## Y<sub>11</sub>CuW<sub>12</sub>O<sub>48</sub> (yttrium copper tungsten oxide) [P1]
r2SCAN+U results
volume of the unit cell: 931.7 Å³
number of formula units Z: 1
volume per atom: 12.94 Å³

## Zr5Si3B [P63/mcm]
DFT (r2SCAN) results
cell volume: 315.7 Å³
number of formula units Z: 2

## CuNb<sub>13</sub>O<sub>33</sub> (copper niobium oxide) [C2/m]
DFT (r2SCAN) results
unit cell volume (94 atoms): 1336 Å³

## intermetallic HfNi<sub>2</sub>Zn<sub>3</sub> [P6/mmm]
DFT (r2SCAN) results
unit-cell volume: 82.86 Å³
number of atoms in the cell: 6
volume per atom: 13.81 Å³

## Ga<sub>2</sub>InAsSb<sub>2</sub> [Imm2]
HISS results
unit cell volume: 338.1 Å³
number of atoms in the cell: 12

## intermetallic PrSn<sub>2</sub> [Cmmm]
DFT (r2SCAN) results
cell volume: 705.4 Å³
number of atoms in the cell: 24

## B4 magnesia
PET-MAD-S 1.6 (machine-learned potential) results
volume of the conventional unit cell: 47.17 Å³
number of formula units Z: 2
volume per atom: 11.79 Å³

## MgHg<sub>4</sub>STe<sub>4</sub> [I-4m2]
vdW-DF3-opt1 results
volume of the unit cell (20 atoms): 658.1 Å³